Computed values

When I1 N2 Pu1 Sm1 [P21/m, no. 11] is calculated with r2SCAN, the ρ is 7.82 g/cm^3.
When amorphous Fe62B20C9Co9 is calculated with r2SCAN (remark: a learned potential made the glass), the mass density is 7.285 g/cm^3, the average atomic coordination is 11.67, the avg. bond length is 2.406 Å and the energy of formation is 0.081 eV per atom.
We ran r2SCAN on Fe6 Ge4 Zr1 [R-3m, no. 166] and found that its ρ is 7.92 g/cm^3, its E_compound − E_competing phases is 4 meV/atom, its cohesive energy (E_coh) is 4.69 eV per atom and its density of states at the Fermi energy is 0.35 per eV per atom.
We ran HSE06 on Ca1 K6 Pb1 S12 Sc4 [P-1, no. 2] and found that its ρ is 3.01 g/cm^3.
When Mn4 N1 Ti4 [P4/mmm, no. 123] is calculated with r2SCAN, the ρ is 5.71 g/cm^3, the cohesive energy (E_coh) is 4.54 eV per atom and the density of states at the Fermi energy is 0.79 per eV per atom.
We ran r2SCAN on Ag2 Ge1 Mn1 S4 [I-4, no. 82] and found that its ρ is 4.43 g/cm^3, its E_compound − E_competing phases is -8 meV/atom and its cohesive energy (E_coh) is 3.60 eV per atom.
We ran r2SCAN+rVV10 on Ag2 As2 V1 [C2/m, no. 12] and found that its ρ is 8.31 g/cm^3, its E_compound − E_competing phases is 57 meV/atom, its cohesive energy (E_coh) is 3.70 eV per atom and its density of states at the Fermi energy is 0.22 per eV per atom.
We ran r2SCAN+rVV10 on amorphous tantalum aluminum gallium oxide (Ta0.69Al0.26Ga0.05O2.19) (remark: a learned potential made the glass) and found that its mass density is 6.59 g/cm^3.
We ran r2SCAN on Hf1 O2 [Pbcn, no. 60] and found that its ρ is 9.51 g/cm^3, its E_compound − E_competing phases is 27 meV/atom and its cohesive energy (E_coh) is 7.79 eV per atom. Experiment gives Hf1 O2 (phase not stated) a cohesive energy of 7.815 eV per atom (heats of formation). Experiment gives Hf1 O2 (tetragonal, P42/nmc) a density of 10 g/cm³ (high-temperature form).
When Cu3 Rh13 [Amm2, no. 38] is calculated with r2SCAN, the ρ is 11.83 g/cm^3, the E_compound − E_competing phases is 50 meV/atom, the cohesive energy (E_coh) is 5.10 eV per atom and the density of states at the Fermi energy is 1.25 per eV per atom.
When Se2 Sn1 [Fdd2, no. 43] is calculated with r2SCAN, the ρ is 4.262 g/cm^3, the mean nearest-neighbour distance is 2.544 Å, the lattice parameter a is 13.33 Å, the unit-cell parameter b is 25.31 Å, the lattice parameter c is 7.666 Å and the ⟨d⟩ from the Sn site to its 4 NNs is 2.547 Å. Experimentally, Se2 Sn1 (trigonal, P-3m1) has a density of 6.01 g/cm³.
We ran r2SCAN+rVV10 on amorphous hafnium niobium oxide (Hf0.62Nb0.38O2.19) (remark: a learned potential made the glass) and found that its mass density is 7.28 g/cm^3.
When O6 Sc2 Te1 [P321, no. 150] is calculated with r2SCAN+D4, the ρ is 4.92 g/cm^3 and the E_compound − E_competing phases is -74 meV/atom.
When B6 S1 Zr4 [P63/mmc, no. 194] is calculated with PBEsol, the ρ is 6.18 g/cm^3, the E_compound − E_competing phases is 15 meV/atom and the density of states at the Fermi energy is 0.12 per eV per atom.
When alpha-B2O3 [P3121, no. 152] is calculated with r2SCAN, the ρ is 2.53 g/cm^3, the E_compound − E_competing phases is -1284 meV/atom and the cohesive energy (E_coh) is 6.72 eV per atom. Measurements on it find a density of 2.56 g/cm³ (B2O3-I (hexagonal)) and a cohesive energy of 6.4718 eV per atom (hexagonal, 0 K).
When Ba5 C2 F2 [R-3m, no. 166] is calculated with r2SCAN, the ρ is 3.75 g/cm^3, the cohesive energy (E_coh) is 4.33 eV per atom and the density of states at the Fermi energy is 0.93 per eV per atom.
We ran HSE06 on Ba16PtW7O40 [Cm] and found that its ρ is 7.30 g/cm^3.
When O4 Ru1 W1 [Cmmm, no. 65] (1 + 1 superlattice) is calculated with r2SCAN, the ρ is 8.832 g/cm^3, the mean nearest-neighbour distance is 1.962 Å, the lattice parameter a is 6.755 Å, the unit-cell parameter b is 6.848 Å, the lattice parameter c is 2.836 Å and the average nearest-neighbor distance around Ru (CN = 6) is 2.030 Å.
We ran r2SCAN+rVV10 on a-HfSiON (28 at.% Hf, 8.4 at.% Si, 45.2 at.% O and 18.4 at.% N) (remark: a learned potential made the glass) and found that its mass density is 8.337 g/cm^3, its Young's modulus is 141.468 GPa, its mean coordination of the cations is 5.654, its avg. bond length is 2.056 Å and its energy of formation is -2.921 eV per atom.
When Co1 Si1 Y1 [P4/nmm, no. 129] is calculated with r2SCAN, the ρ is 5.62 g/cm^3, the E_compound − E_competing phases is -26 meV/atom, the cohesive energy (E_coh) is 5.20 eV per atom and the density of states at the Fermi energy is 0.46 per eV per atom.
We ran r2SCAN+U on O4 Sn1 V1 [P-421m, no. 113] and found that its ρ is 5.92 g/cm^3 and its E_compound − E_competing phases is 24 meV/atom.
We ran HSE06 on N5 P3 Pt4 [R3, no. 146] and found that its ρ is 11.41 g/cm^3, its mean nearest-neighbour distance is 1.778 Å, its lattice parameter a is 7.275 Å, its lattice parameter c is 8.988 Å, its ⟨dNN⟩ for N is 1.554 Å and its ⟨dNN⟩ for P is 1.650 Å.
When C40 TiSi2 is calculated with r2SCAN, the ρ is 4.12 g/cm^3, the cohesive energy (E_coh) is 5.18 eV per atom and the density of states at the Fermi energy is 0.391 per eV per atom. When TiSi2 (orthorhombic, Fddd) is measured, the density is 4 g/cm³.
We ran PBEsol on Co3 Ni3 Ru1 Ti1 [Amm2, no. 38] and found that its ρ is 9.126 g/cm^3, its mean nearest-neighbour distance is 2.417 Å, its lattice parameter a is 4.130 Å, its unit-cell parameter b is 8.264 Å, its lattice parameter c is 5.351 Å and its ⟨d⟩ from the Co site to its 14 NNs is 2.622 Å.